Calculated properties

## Yb2CuGe4O12 (space group P-1)
hybrid DFT (HSE06) results
calculated band gap: 4.31 eV

## La2Sc2Sn2O (space group I4/mmm)
DFT (r2SCAN) results
CIE L*: 70
CIELAB a*: 3
yellowness (b*): 2
chroma C*: 4